First-principles data

Compound & Symmetry & Method & Result \\
\hline
rhombohedral Ga2NP & R3m, #160 & SevenNet-l3i5 (machine-learned potential) & conventional cell volume (hexagonal axes) 195.3 Å³; number of atoms in the cell 12 \\
orthorhombic thallium chromium fluoride TlCr2F5 & Immm, #71 & r2SCAN+U & cell volume (16 atoms) 277.9 Å³ \\
orthorhombic Ti2N2Se & Cmc21, #36 & SevenNet-l3i5+D3(BJ) (machine-learned potential) & unit cell volume (20 atoms) 339.7 Å³ \\
rhombohedral rubidium lanthanum zirconium oxide RbLaZr7O16 & R3, #146 & r2SCAN meta-GGA & unit cell volume (hexagonal axes, Z = 3) 969.0 Å³ \\